Within r2SCAN+rVV10, Cs2LiYbI6 (Fm-3m, cubic) is found to have an energy above hull of 1 meV/atom, a cohesive energy of 2.99 eV/atom, a states at Fermi level of 0.67 per eV per atom, an unenhanced Sommerfeld coefficient of 15.7 mJ/(mol K²), a density of 4.87 g/cm³ and a formation energy with spin-orbit coupling of -1.575 eV/atom.
CaMgGa2Al2 (P-3m1, trigonal) was studied in r²SCAN, where its energy above hull equals 74 meV/atom, its cohesive energy equals 3.05 eV/atom, its states at Fermi level equals 0.38 per eV per atom, its unenhanced Sommerfeld coefficient equals 5.46 mJ/(mol K²) and its density equals 3.57 g/cm³.